## Rb2PbCl6 (111) on hexagonal MoTe2 (0001)
r²SCAN+rVV10 with HSE06 band edges results
valence band offset ΔE_v (positive if lower in MoTe2): -1.89 eV
conduction band offset ΔE_c (positive if lower in MoTe2): -0.820 eV

## GdNbO4 (110) on AlGaN2 (010) [wurtzite (10-10)]
r²SCAN+rVV10 with HSE06 band edges results
remark: 4f levels left out
valence band offset ΔE_v (positive if lower in AlGaN2): -1.34 eV
conduction band offset ΔE_c (positive if lower in AlGaN2): -0.55 eV

## Sr3Ti2O7 (001) on WS2 (0001)
r²SCAN+rVV10 with HSE06 band edges results
valence band offset ΔE_v (positive if lower in WS2): 0.326 eV
conduction band offset ΔE_c (positive if lower in WS2): 2.27 eV

## C2/m MnPS3(001) on 4H SiC(10-10), fit 3
r²SCAN+rVV10 with HSE06 band edges results
valence band offset ΔE_v (positive if lower in SiC): -0.480 eV
conduction band offset ΔE_c (positive if lower in SiC): -0.634 eV

## CuScS2 (11-20) on TiO2 (110) [P4_2/mnm]
r²SCAN+rVV10 with HSE06 band edges results
valence band offset ΔE_v (positive if lower in TiO2): 2.59 eV
conduction band offset ΔE_c (positive if lower in TiO2): 1.07 eV

## PbSe (100) on Cu2ZnGeTe4 (001)
r²SCAN+rVV10 with HSE06 band edges results
valence band offset ΔE_v (positive if lower in Cu2ZnGeTe4): 0.0536 eV
conduction band offset ΔE_c (positive if lower in Cu2ZnGeTe4): -0.0250 eV

## InGaSb2 (112) [zincblende (110)] on ZnSnSb2 (110), lattice match 2
r²SCAN+rVV10 with dielectric-dependent hybrid r²SCAN band edges results
remark: not checked against measurements
valence band offset ΔE_v (positive if lower in ZnSnSb2): 0.04 eV
conduction band offset ΔE_c (positive if lower in ZnSnSb2): -0.22 eV

## Si2N2O (110) on CaNb2O6 (010)
r²SCAN+rVV10 with HSE06 band edges results
valence band offset ΔE_v (positive if lower in CaNb2O6): 1.74 eV
conduction band offset ΔE_c (positive if lower in CaNb2O6): 3.11 eV

## Bi2GeO5 (110) on CaZrO3 (100)
r²SCAN+rVV10 with HSE06 band edges results
valence band offset ΔE_v (positive if lower in CaZrO3): 0.73 eV

## PbClF (001) on BaSnO3 (100)
r²SCAN+rVV10 with HSE06 band edges results
valence band offset ΔE_v (positive if lower in BaSnO3): -1.56 eV
conduction band offset ΔE_c (positive if lower in BaSnO3): 0.143 eV

## CuInTe2 (110) on AgAlTe2 (110)
r²SCAN+rVV10 with dielectric-dependent hybrid r²SCAN band edges results
remark: not checked against measurements
valence band offset ΔE_v (positive if lower in AgAlTe2): 0.64 eV
conduction band offset ΔE_c (positive if lower in AgAlTe2): -0.87 eV

## GeSe (001) on BaO (100), lattice match 2
r²SCAN+rVV10 with HSE06 band edges results
valence band offset ΔE_v (positive if lower in BaO): 1.01 eV
conduction band offset ΔE_c (positive if lower in BaO): -0.880 eV

## MgGeAs2 (110) on MgSiAs2 (110)
r²SCAN+rVV10 with HSE06 band edges results
remark: not checked against measurements
valence band offset ΔE_v (positive if lower in MgSiAs2): 0.22 eV
conduction band offset ΔE_c (positive if lower in MgSiAs2): -0.02 eV

## GaAs (110) on InGaAs2 (100) [zincblende (110)], lattice match 3
hybrid DFT (HSE06) results
remark: this method missed its lab check
valence band offset ΔE_v (positive if lower in InGaAs2): -0.12 eV
conduction band offset ΔE_c (positive if lower in InGaAs2): 0.63 eV

## Ba2ZnSb2 (010) on Hf2N2S (01-11), lattice match 2
r²SCAN+rVV10 with HSE06 band edges results
valence band offset ΔE_v (positive if lower in Hf2N2S): 1.57 eV
conduction band offset ΔE_c (positive if lower in Hf2N2S): 0.433 eV

## P-3m1 HfSe2(0001) on Fm-3m KBr(100)
r²SCAN+rVV10 with HSE06 band edges results
valence band offset ΔE_v (positive if lower in KBr): 0.66 eV
conduction band offset ΔE_c (positive if lower in KBr): -3.86 eV